Within r2SCAN+rVV10, C5H13NO (space group P21/c) is found to have an electron effective mass at 5° from the c axis of 1.6 m0, an electron effective mass me* along the b direction of 2.3 m0 and a conduction-band effective mass 5° off the bc-plane normal of 24 m0. NaCu2VSe4 (space group P-42m, tetragonal) was studied in r2SCAN+rVV10, where its in-plane electron effective mass m*ab equals 3.8 m0 and its electron m* (∥ c) equals 2.2 m0. monoclinic CsZnPO4 was studied in r2SCAN, where its conduction-band effective mass 5° off the bc-plane normal equals 0.45 m0, its electron effective mass me* along the b direction equals 0.46 m0 and its electron effective mass at 5° from the c axis equals 0.51 m0. Within r2SCAN+rVV10, Cs3LaPu2S6 (space group C2/m, monoclinic) is found to have an a-axis electron effective mass of 7.9 m0 and an electron effective mass me* along the b direction of 8.8 m0. C12H21NO4 (space group P1, triclinic) was studied in r2SCAN+rVV10, where its a-axis electron effective mass equals 15 m0. CuGa2AsSe2 (space group Cmc21, orthorhombic) was studied in r2SCAN, where its electron m* (∥ c) equals 0.053 m0, its electron effective mass me* along the b direction equals 0.088 m0 and its a-axis electron effective mass equals 0.14 m0. Within r2SCAN, NaHg2GaF8 (space group P2/m, monoclinic) is found to have an electron effective mass me* along the b direction of 0.47 m0, an electron effective mass along an axis tilted 5 degrees from [10−1] of 0.50 m0 and an electron effective mass along an axis tilted 6 degrees from [101] of 0.60 m0. C3H6N4O (space group P21/c, monoclinic) was studied in r2SCAN+rVV10, where its effective electron mass at 14° to the a direction equals 4.8 m0, its electron effective mass me* along the b direction equals 8.6 m0 and its effective electron mass at 14° to the ab-plane normal equals 16 m0. Ca2CrZrO6 (space group P21/c) was studied in r2SCAN+U, where its conduction-band effective mass 16° off the bc-plane normal equals 8.1 m0, its electron effective mass me* along the b direction equals 18 m0 and its electron effective mass at 16° from the c axis equals 18 m0. Within r2SCAN, CaPd(PO4)2 (space group P-3, trigonal) is found to have an in-plane electron effective mass m*ab of 11 m0 and an electron m* (∥ c) of 11 m0. Within r2SCAN+U+rVV10, NaTl2VCl6 (space group C2/m, monoclinic) is found to have an electron effective mass me* along the b direction of 4.0 m0. Within r2SCAN+rVV10, CrTiV2O10 (space group P-4m2, tetragonal) is found to have an in-plane electron effective mass m*ab of 1.5 m0 and an electron m* (∥ c) of 5.0 m0. LuCuS2 (space group Pnma, orthorhombic) was studied in r2SCAN, where its electron effective mass me* along the b direction equals 0.30 m0, its a-axis electron effective mass equals 2.2 m0 and its electron m* (∥ c) equals 2.2 m0. Within r2SCAN+rVV10, C15H11F2NO (space group P-1, triclinic) is found to have a me* at 3° from the (010) plane normal of 3.9 m0, an effective electron mass at 11° to the a direction of 6.9 m0 and an effective electron mass at 11° to the ab-plane normal of 20 m0. Within r2SCAN, RbKGa2F8 (space group I-4, tetragonal) is found to have an in-plane electron effective mass m*ab of 0.65 m0 and an electron m* (∥ c) of 0.63 m0. LiMg2HgF8 (space group Cmmm, orthorhombic) was studied in r2SCAN, where its a-axis electron effective mass equals 6.6 m0 and its electron m* (∥ c) equals 9.1 m0.